Calculated properties

Within r2SCAN+SOC, trigonal Cr1 Te2 Tl1 in P3̄m1, no. 164 is found to have a magnetic anisotropy constant K of 1.17 MJ/m³ and a magnetic anisotropy energy (MAE) of 0.83 meV per magnetic atom.
tetragonal Fe1 Ge2 Rh1 Sr1 in I4̄m2, no. 119 was studied in r2SCAN+SOC, where its magnetic anisotropy constant K equals -0.53 MJ/m³ and its magnetic anisotropy energy (MAE) equals -0.31 meV per magnetic atom.